Simulation summary

Q: What does r2SCAN+rVV10 give for RbNbSe3 (No. 19)?
A: The average volume per atom is 27.6 Å³ per atom.

Q: What does DFT-PBEsol give for Sc2Ti2GaGe (No. 99) (superlattice with 1/1 periodicity)?
A: The average volume per atom is 18.2 Å³ per atom.

Task: estimate the DFT (r2SCAN) result for PtPdV6Si4 (No. 6).
Answer: average volume per atom 13.4 Å³ per atom

Task: estimate the r2SCAN+rVV10 result for W3TeS5 (No. 8).
Answer: average volume per atom 19.5 Å³ per atom